DFT results

Hf$_{2}$ZnN [No. 12] | GGA-PBEsol | unit cell volume (8 atoms): 121.0 Å³
Mo$_{3}$Al$_{2}$ [No. 127] | LAK | unit cell volume: 156.7 Å³ | number of formula units Z: 2 | volume per atom: 15.67 Å³
Mg$_{3}$Cd$_{2}$BeSe$_{6}$ [No. 156] | LDA | unit cell volume (12 atoms): 293.2 Å³ | volume per atom: 24.44 Å³
Li [No. 225] | PET-OMAD-S (machine-learned potential) | unit cell volume (4 atoms): 80.88 Å³ | volume per atom: 20.22 Å³
RbPbIO$_{6}$ [No. 149] | HSE | unit cell volume: 162.0 Å³ | number of atoms in the cell: 9
BeZnGe$_{2}$As$_{4}$ [No. 82] | HSE | unit cell volume (16 atoms): 339.3 Å³ | volume per atom: 21.21 Å³
LiLu$_{4}$GaS$_{8}$ [No. 216] | PET-OMat-S (machine-learned potential) | unit cell volume: 1290 Å³ | number of atoms in the cell: 56 | volume per atom: 23.04 Å³
SrCoTi$_{2}$O$_{6}$ [No. 146] | r2SCAN+U | unit cell volume (hexagonal axes, 30 atoms): 339.0 Å³
Sc$_{2}$NbVSi$_{2}$ [No. 115] | r²SCAN | unit cell volume (Z = 1): 105.6 Å³
cubic FeGe | revPBE | unit cell volume: 103.3 Å³ | number of atoms in the cell: 8
KLa$_{2}$NbO$_{6}$ [No. 12] | r²SCAN | unit cell volume (Z = 4): 631.7 Å³
Al2TeSe [R3m] | PBE+D4 | unit cell volume (hexagonal axes): 328.4 Å³ | number of atoms in the cell: 12